Simulation summary

r2SCAN+rVV10 run on ordered HgGe₀.₅Si₀.₅As₂ (110) surface (No. 82), a half layer of HgGe termination above As finished: displacement of surface germanium atoms away from the middle of the slab = -1.01 Å, displacement of surface mercury atoms away from the middle of the slab = -0.85 Å
r2SCAN run on TiTa₃Mn₂ (No. 123) finished: principal EFG component Vzz at the Ti site = 1.73 ×10²¹ V/m², asymmetry parameter η of the Ti EFG tensor = 0.00, Ti quadrupolar coupling constant CQ (absolute value) = 10.3 MHz, maximum titanium nuclear quadrupole resonance (NQR) frequency = 2.22 MHz, principal EFG component Vzz at the Mn site = -0.85 ×10²¹ V/m², asymmetry parameter η of the Mn EFG tensor = 0.00